r2SCAN+rVV10 run on CdSnBr4 (space group C2/m) finished: NN Cd–Br separation = 2.77 Å, NN Sn–Br separation = 2.97 Å
r2SCAN+U run on WMoF6 (space group R-3) finished: conduction-band effective mass parallel to the ab plane = 1.6 m₀, electron effective mass along the c axis = 1.3 m₀
HSE06 run on Si36.36N18.18O45.45 glass, carbon dopant on an oxygen site (CO), site-averaged (remark: this method failed its lab check in oxides; a learned potential made the glass; HSE06 spreads holes too much in silica) finished: charge-state transition level (−2/−1) referenced to the VBM = 4.03 eV, charge-state transition level (−2/−1) under the CBM = 1.42 eV, charge-state transition level (−1/+1) referenced to the VBM = 2.24 eV, charge-state transition level (−1/+1) under the CBM = 3.22 eV
r2SCAN+U run on CrZrTaO6 (space group P4_2nm) finished: n-type DOS effective mass = 1.4 m₀, effective conduction band density of states (300 K) = 4.3e+19 cm⁻³, separation between the lowest conduction band and the next one of the same spin = 0.32 eV, valence-band hole effective mass = 7.1 m₀, hole DOS effective mass = 11 m₀, effective density of states for holes at T = 300 K = 8.9e+20 cm⁻³
r²SCAN run on ZrNb3CN3 (space group Amm2) finished: theoretical band gap = 0.0 eV
r²SCAN run on Y5Se4S (space group I4/mmm) finished: cell volume per atom = 23 A^3/atom
r²SCAN run on Tm4Ir7Ge6 (space group Im-3m) finished: 450 nm reflectance = 51 %, 550 nm reflectance = 49 %, 633 nm reflectance = 47 %, 650 nm reflectance = 46 %
r²SCAN run on NaNi3O6 (space group C2/m) finished: E_f = -1.2 eV per atom
r2SCAN+rVV10 with HSE06 band edges run on Pm-3m LaPb3(111) on P63/mmc InGaO3(0001) (remark: this method failed a lab check: a barrier's change between two metals on one substrate) finished: Schottky barrier to the conduction band = -0.57 eV, Schottky barrier to the valence band = 3.87 eV
r²SCAN run on Np3(SH)S5 (space group Cmc2_1) finished: theoretical band gap = 0.0 eV
BEEF-vdW run on AuS2Cl (space group C222_1) finished: lowest optical phonon frequency at Γ (imaginary shown as negative) = 37.58 cm-1
HSE06 run on C10H10CuN2O4 (space group P-1) finished: theoretical direct band gap = 3.92 eV
PET-OMat-S (machine-learned potential) run on TaPd2Ni (space group P4/mmm), ε_biax = -3.6% in the (001) plane finished: strain energy E_s = 29.47 meV/atom, average in-plane stress (tensile positive) = -9.684 GPa
r²SCAN run on Hf3Zr3CoGa2 (space group P-62m) finished: magnetic polarization J = 0.066 T, Fermi-level spin polarization = -11 %
r2SCAN+rVV10 run on LaTi2Ni (space group P4/mmm) finished: density of states N(E) averaged over approximately E_F ± 0.2 eV = 1.265 states/eV per atom
r²SCAN run on LaMg2SnN (space group P4/mmm) finished: ε_2 at 3 eV excluding the intraband (Drude) term = 15, ε_2 at 5 eV excluding the intraband (Drude) term = 8.3
r²SCAN run on Ba8Au2P (space group C2/m) finished: magnetic polarization J = 0.021 T, Fermi-level spin polarization = 17 %
r2SCAN+rVV10 run on La6BiSe3S2 (space group C2/m) finished: CIELAB lightness = 54, CIELAB a* = -10, colour coordinate b* = -2, C*_ab = 10
GGA-PBEsol run on Pd2Zn5 (space group P4/mbm) finished: bulk modulus K = 125 GPa
r2SCAN+rVV10 run on Fm-3m LaS(100)/R-3m Ba3Nb2O8(01-12) finished: shortest distance across the interface = 2.48 Å, interfacial dipole shift = 0.851 eV
r²SCAN run on Cu2TiSe3 (space group C2/m) finished: clamped-ion dielectric permittivity ε(∞) = 15.1, ε_ion = 7.31, n = 3.89, optical anisotropy Δn = 1.020, sub-bandgap reflectance = 0.349, electronic polarizability = 23.1 Å³ per formula unit
r²SCAN run on GaGe3N5 (space group P-6) finished: theoretical direct band gap = 1.80 eV
r²SCAN run on cubic ScB12 finished: CIELAB lightness = 65, CIELAB a* = -2, colour coordinate b* = -5, C*_ab = 5
r²SCAN run on MoSi2-type FeAl2 finished: maximum atomic magnetic moment μ_max = 0.91 Bohr magnetons, magnetic polarization J = 0.00 T, magnitude of the spin polarization at the Fermi level = 0.00 %, ferromagnetic stabilization energy relative to the lowest competing magnetic order = -18 meV per magnetic atom